Calculated properties

formula & symmetry & case & theory & remark & result \\
\hline
C14H13IN2O5 & Cc & - & r2SCAN+rVV10 & - & m*h,∥c 5.1 m_0; hole eff. mass (b direction) 12 m_0 \\
GeMnO & Imm2 & - & r²SCAN & without LO-TO splitting & highest phonon wavenumber at q = 0 (without LO–TO splitting) 509 cm⁻¹ \\
MgCdTe2 & P-6m2 & 2 + 2 superlattice & r²SCAN & - & theoretical energy band gap 0.22 eV \\
hafnium germanate & P2/c & - & r²SCAN & - & volumetric mass density 8.46 g/cm³; cohesive energy (E_coh) 6.37 eV atom⁻¹ \\
lithium nickel iron oxide (Li3NiFe3O8) & R-3m & - & r2SCAN+U & - & hull distance 44 meV/atom; volumetric mass density 4.37 g/cm³ \\
intermetallic Y3ZnIn2 & P-3m1 & - & r²SCAN & metallic, and in good metals electrons carry most of the heat & ratio of bulk to shear moduli (K/G) 2.02; longitudinal wave velocity 4.16 km/s; transverse elastic wave velocity vt 2.27 km/s; mean sound velocity vm 2.53 km/s; θ_Debye 257 K; minimal lattice thermal conductivity (k_min) 0.56 W/m·K \\
lanthanum yttrium sulfide (La5YS6) & C2/m & - & r²SCAN & - & reflectivity at 450 nm 25 %; reflectivity at 550 nm 28 %; reflectivity at 633 nm 64 %; reflectivity at 650 nm 68 % \\
intermetallic Zr3NiGa3 & C2/m & - & r²SCAN & - & reflectivity at 450 nm 43 %; reflectivity at 550 nm 45 %; reflectivity at 633 nm 48 %; reflectivity at 650 nm 49 % \\
Tl2ScSbTe4 & P2/m & - & HSE & - & theoretical minimum direct energy gap 1.21 eV; theoretical Eg^SOC 0.00 eV \\
alpha-GeN2Sr2 & - & - & r²SCAN & - & percent change in lattice parameter a per 1% change in volume 0.30; Δc/c (%) per 1% ΔV/V 0.39 \\
O24P6Sb5 & P1 & - & r²SCAN & - & O 2p orbital occupancy per atom 5.0; mean energy of the filled oxygen 2p states measured from the valence band edge -4.61 eV \\
Sr3Zn4Ga2 & C2/m & - & r²SCAN & - & average atomic basin volume of strontium from Bader analysis 21.7 Å^3; average atomic basin volume of zinc from Bader analysis 24.2 Å^3; average atomic basin volume of gallium from Bader analysis 27.7 Å^3 \\